PET-OMat-S (machine-learned potential) gives tetragonal PtNi4Al5 (P4/mmm) a conventional cell volume (10 atoms) of 125.6 Å³ and a volume per atom of 12.56 Å³.

r²SCAN predicts that tetragonal Hf2CrIr (P4/mmm) has a conventional cell volume of 68.03 Å³ and a number of atoms in the cell of 4.

GGA-PBE gives hexagonal Ti4Fe3 (P6/mmm) a conventional cell volume (Z = 1) of 98.14 Å³.

SevenNet-l3i5 (machine-learned potential) gives tetragonal Ta2ZnAl (I4/mmm) a conventional cell volume (8 atoms) of 131.3 Å³ and a volume per atom of 16.42 Å³.

r²SCAN predicts that TaV2Os (F-43m) has a conventional cell volume (Z = 4) of 232.2 Å³.

SevenNet-l3i5 (machine-learned potential) gives tetragonal TlAlSb2 (P-4m2) a conventional cell volume (Z = 1) of 137.0 Å³.

r²SCAN+rVV10 predicts that triclinic K2CuAuCl6 (P-1) has a conventional cell volume (Z = 2) of 494.0 Å³ and a volume per atom of 24.70 Å³.

r²SCAN+U gives KV4O8 (C2/m) a conventional cell volume (52 atoms) of 582.9 Å³.

r²SCAN gives rhombohedral Pt2CuSi4 (R-3m) a conventional cell volume (hexagonal axes, 21 atoms) of 325.3 Å³.

HSE gives trigonal BaGe2 (P-3m1) a conventional cell volume of 83.42 Å³, a number of atoms in the cell of 3 and a volume per atom of 27.81 Å³.

r²SCAN+rVV10 predicts that monoclinic Cs2Hg2I4Br2·H2O (Pc) has a conventional cell volume (26 atoms) of 859.0 Å³ and a volume per atom of 33.04 Å³.

r²SCAN gives BaSm2Mo4O16 (C2/c) a conventional cell volume of 1310 Å³ and a number of atoms in the cell of 92.

DFT-LDA predicts that monoclinic Ag2ScPd2 (C2/m) has a conventional cell volume of 157.7 Å³, a number of atoms in the cell of 10 and a volume per atom of 15.77 Å³.

CHGNet 0.3.0 (machine-learned potential) gives TiBiFe2O6 (R3) a conventional cell volume (hexagonal axes) of 364.2 Å³, a number of atoms in the cell of 30 and a volume per atom of 12.14 Å³.

r²SCAN predicts that monoclinic Tl7Te5 (C2/m) has a conventional cell volume of 885.1 Å³ and a number of formula units Z of 2.

DFT-LDA gives Bi4Te4SeS (P2/m) a conventional cell volume of 304.2 Å³, a number of formula units Z of 1 and a volume per atom of 30.42 Å³.